{"compound": "C₂₄H₁₂Cl₄N₄O₂S₈", "space_group": "P1̄", "system": "at 0.5 GPa", "method": "r2SCAN+D3(BJ)", "longest center-to-vertex distance in the O coordination polyhedron [angstrom]": 1.254, "dilatation ΔV/V [%]": -3.127}
{"compound": "moganite (SiO2)", "space_group": "C2/c", "system": "-3% uniaxial strain along [100]", "method": "DFT (r2SCAN)", "longest center-to-vertex distance in the O coordination polyhedron [angstrom]": 1.620, "average transverse strain [%]": 0.392}
{"compound": "Ba2CuO3", "space_group": "Immm", "system": "+3.6% biaxial strain in the (001) plane", "method": "DFT (r2SCAN)", "longest center-to-vertex distance in the O coordination polyhedron [angstrom]": 2.132, "strain component in the direction normal to (001) [%]": -2.481}
{"compound": "SnO (stannous oxide)", "space_group": "Pca2₁", "system": "+1.5% uniaxial strain along [100]", "method": "r2SCAN+rVV10", "longest center-to-vertex distance in the O coordination polyhedron [angstrom]": 2.125, "average transverse strain [%]": -0.112}